Calculated properties

Rb2TeBr2Cl2I2 (space group C2/m) by HSE -> shortest I nearest-neighbour distance 2.932 Å, longest I bond length in the first coordination shell 2.932 Å